DFT results

crystal, space group, functional, result
Sr2Mg6In3, P-62m, DFT-r2SCAN, "ε″ (interband, 0.5 eV) 100; ε″ (interband, 0.75 eV) 56; ε″ (interband, 1 eV) 31; ε″ (interband, 1.25 eV) 25; ε″ (interband, 1.5 eV) 21; ε″ (interband, 2 eV) 14"
Nb4N5, I4/m, DFT-r2SCAN, "ε″ (interband, 0.5 eV) 1.1; ε″ (interband, 0.75 eV) 6.7; ε″ (interband, 1 eV) 14; ε″ (interband, 1.25 eV) 25; ε″ (interband, 1.5 eV) 30; ε″ (interband, 2 eV) 23"
LaPd3Bi3, P63/m, r²SCAN+rVV10, "ε″ (interband, 3 eV) 14; ε″ (interband, 5 eV) 8.4"
GaPtRuMg, F-43m, DFT-r2SCAN, "ε″ (interband, 0.5 eV) 24; ε″ (interband, 0.75 eV) 15; ε″ (interband, 1 eV) 12; ε″ (interband, 1.25 eV) 11; ε″ (interband, 1.5 eV) 15; ε″ (interband, 2 eV) 16"